vdW-DF2 run on Al5Cr2V2 (#71) (remark: another spin order may be lower) finished: M_tot = 1.78 μB per formula unit
r²SCAN run on LiMnAu (P4/nmm) finished: total spin moment per formula unit = 0.00 μB
r²SCAN run on K2O5OsSr (#71) finished: total spin moment per formula unit = 0.00 μB
r²SCAN run on AgTi5Zn6 (#71) finished: total magnetic moment = 0.00 μB/formula unit
r²SCAN run on NaO9Pu2Rb3 (#164) finished: magnetic moment = 0.00 μB per formula unit
HSE03 run on Co2MoO8W (#3) (remark: another spin order may be lower) finished: total spin moment per formula unit = 6.0 μB
r2SCAN+rVV10 run on AlGeN3Sr (#9) finished: net moment per formula unit = 0.00 μB
r2SCAN+rVV10 run on La5Ga12 (R-3m) finished: total spin moment = 0.00 μB per formula unit